crystal & space group & case & functional & remark & result \\
\hline
KLiSiP2 & C2/m & - & r2SCAN shifted to the HSE06 gap & - & real part of the refractive index for E ∥ b at 589 nm 2.58; refractive index at 589 nm for light polarized at 36° to a 2.58; 589 nm refractive index for polarization 45° off the c-axis 2.75 \\
Y2NiRuAl & Imm2 & - & r2SCAN & - & free-carrier plasma frequency 3.29 eV; r.m.s. Fermi speed 3.66 ×10⁵ m/s; resistivity–mean free path product (ρλ) 18.5 ×10⁻¹⁶ Ω m²; minimum unscreened plasma frequency 2.34 eV; maximum plasma frequency 4.46 eV; figure of merit ρλ along the optimal transport axis 11.6 ×10⁻¹⁶ Ω m² \\
chromium neptunium chloride (CrNpCl6) & #12 & - & r2SCAN+U+rVV10 & - & spontaneous magnetization 0.40 T \\
strontium cobalt germanide (Sr2CoGe) & #160 & +2% uniaxial strain along [0001] & r2SCAN & - & mean density of states in a window of roughly ±0.2 eV centred on EF 0.990 states/eV per atom; energy relative to the unstrained structure 1.532 meV per atom; uniaxial stress (+ tensile, − compressive) 0.802 GPa \\
BaCoSe2O8 & R-3 & neutral O vacancy (4-fold site), 36-atom cell, from the pure elements & PBEsol & - & formation enthalpy 1.3 eV \\
AgGaP2Se6 & #163 & free-standing 2D crystal, 2 layers & HSE06+D3 & - & energy of cleavage 0.2 J m-2 \\
brownmillerite (tetracalcium aluminoferrite) & - & - & HSE06 & - & highest Fe on-site moment magnitude within atom-centered spheres 3.93 μ_B \\
Ca2Ge3O8 & #12 & point defect Ca_Ge, site 4h at 0 0.26 0.5 & r2SCAN with HSE06 band edges & further charges may be stable & N_unpaired (q = -1) 1; N_unpaired (q = -2) 0.00 \\
Sr3GeO (010) (Pnma) with a PbSe (100) (Fm-3m) overlayer & - & - & r2SCAN+rVV10 with HSE06 band edges & - & valence band lineup (PbSe measured from Sr3GeO) -1.31 eV; conduction band lineup (PbSe measured from Sr3GeO) -1.66 eV \\
scandium iron phosphide (ScFe4P2) & #136 & - & r2SCAN & without LO-TO splitting & highest phonon wavenumber at q = 0 (without LO–TO splitting) 423 cm-1 \\
MgAl2Se4 (0001) (R-3m) with a CaF2 (111) (Fm-3m) overlayer, lattice match 2 & - & - & r2SCAN+rVV10 with HSE06 band edges & - & valence band lineup (CaF2 measured from MgAl2Se4) -4.12 eV; conduction band lineup (CaF2 measured from MgAl2Se4) 3.41 eV \\
lanthanum nickel rhodium antimonide (LaNiRhSb2) & #129 & - & r2SCAN & - & volume per atom 21 Å^3/atom \\
Co3O2F4 & #2 & - & r2SCAN+U & - & elastic tensor component C24 -17.1 GPa; elastic tensor component C25 -7.7 GPa; elastic tensor component C26 -16.2 GPa; elastic tensor component C34 -15.5 GPa; elastic tensor component C35 -14.2 GPa; elastic tensor component C36 -3.5 GPa \\
C12H12CdN12 & #2 & electrons in the conduction band & HSE06+SOC & - & maximum S²σ/τ at room temperature 6.3 ×10¹⁰ W/(m K² s); maximum S²σ/τ at 600 K 9.4 ×10¹⁰ W/(m K² s); maximum S²σ/τ at 900 K 10 ×10¹⁰ W/(m K² s) \\
Zn2Sb3As & P21/c & temperature: 300 & r2SCAN & - & max. principal κL (300 K, BTE, r2SCAN) 7.39 W/(m K); average lattice thermal conductivity κL at room temperature without isotope scattering (Boltzmann transport equation, r2SCAN) 5.71 W/(m K); four-phonon contribution to the total scattering rate of heat-carrying phonons at room temperature (BTE, r2SCAN) 10.0 %; phonon mean free path at 50% cumulative lattice thermal conductivity at room temperature (BTE, r2SCAN) 125.8 nm; r2SCAN phonon thermal conductivity in the a direction at room temperature from Boltzmann transport theory 4.64 W/(m K); b-axis κl at room temperature obtained by solving the BTE with the r²SCAN functional 5.09 W/(m K) \\
cerium uranium nitride (Ce5UN6) & #12 & - & r2SCAN & - & net spin moment 0.0 μB per atom \\
TaW2Mo5 & I4/mmm & - & r2SCAN & - & Ta 5d projected DOS at the Fermi level (states/eV per Ta atom) 0.23; W 5d projected DOS at the Fermi level (states/eV per W atom) 0.29; Mo 4d projected DOS at the Fermi level (states/eV per Mo atom) 0.48 \\
zirconium germanide (Zr5Ge3) & #193 & - & r2SCAN & - & smallest supercell area lattice-matched to diamond(001) within 2% 158 Å² \\
NiGa(BO3)2 & #2 & at 600 K & r2SCAN+U & - & phonon frequency below which 50% of the heat is carried for a grain size of 100 nm 132 cm-1; phonon frequency below which 90% of the heat is carried for a grain size of 100 nm 325 cm-1 \\
TiPtGa intermetallic & #194 & (0001) surface, top layer PtGa, then Ti & r2SCAN & - & vacuum work function 4.8 eV \\
W2Tc3Al & P4/mmm & - & r2SCAN & - & incompressibility 273 GPa \\
strontium yttrium copper selenide (SrYCuSe3) & #63 & - & r2SCAN & elastically unstable & elastic tensor component C44 -0.9 GPa; elastic tensor component C55 31.3 GPa; elastic tensor component C66 40.0 GPa \\
PtNi2Cu3 & Cm & (010) surface, 3.9 Å film & HSE06 & doubtful: it includes the strain energy of another functional's geometry & surface energy σ 1.3 J m-2 \\
ordered Zr0.5Ti2.5S4 & #65 & +3% uniaxial strain along [001] & r2SCAN & - & lattice parameter a 6.900 Å; cell parameter along the b axis 9.730 Å; length of lattice vector c 7.247 Å; crystallographic density Dx 4.007 g/cc; mean NN distance 2.463 Å; smallest first-neighbour distance of titanium 2.433 Å \\
copper chromium diselenide & #160 & at 300 K & r2SCAN & - & lattice component of thermal conductivity (κl) 2.9 W/(m K); kL (no isotope scattering) 2.9 W/(m K); κph with boundary scattering for 100 nm grains 1.8 W/(m K); phononic thermal diffusivity 1.4 mm²/s; heat capacity at constant volume (Cv) 2.05 MJ/(m³ K); heat-capacity-weighted anharmonic linewidth (% of frequency) 4.9 \\
YAgGe2 & P21/m & - & r2SCAN & - & formation energy from the elements -0.4 eV/atom \\
calcium molybdenum oxide (Ca2Mo3O8) & #2 & - & r2SCAN+U & - & average phonon frequency of the Ca atoms 216 cm-1; average phonon frequency of the Mo atoms 230 cm-1; average phonon frequency of the O atoms 434 cm-1 \\
cesium lithium cobalt oxide (Cs2LiCoO4) & #70 & - & HSE06 & - & highest Co on-site moment magnitude within atom-centered spheres 2.39 μ_B; highest O on-site moment magnitude within atom-centered spheres 0.30 μ_B \\
WV4 intermetallic & #87 & - & r2SCAN & - & lattice parameter a 6.752 Å; length of lattice vector c 3.033 Å; crystallographic density Dx 9.309 g/cc; mean NN distance 2.602 Å; average nearest-neighbor distance around W (CN = 8) 2.626 Å \\
MoPd2Ag & P4/mmm & - & r2SCAN & - & absorption cross section per unit volume of a small sphere in water from 400 to 700 nm 12 μm²/μm³; absorption cross section per unit volume of a small sphere in water from 700 to 1350 nm 4.2 μm²/μm³ \\
BaBi4O6Cl2 & #139 & - & r2SCAN+rVV10 & - & imaginary part of the interband dielectric function at 3 eV 1.7; imaginary part of the interband dielectric function at 5 eV 6.4 \\
Hf3Zn2In intermetallic & #123 & (110) surface, 8.5 Å film & r2SCAN & - & calculated energy gap 0.0 eV \\